First-principles data

compound & space group & method & volume of the conventional unit cell [Å³] & number of formula units Z \\
\hline
MgYPt2 & P4/mmm & r²SCAN+SOC & 73.86 & 1 \\